Computed values

| Crystal | Symmetry | Functional | Unit cell volume [Å³] | Number of atoms in the cell | Volume per atom [Å³] |
|---|---|---|---|---|---|
| Al(OH)F2 | I4_122 | PBE | 488.8 | 40 | 12.22 |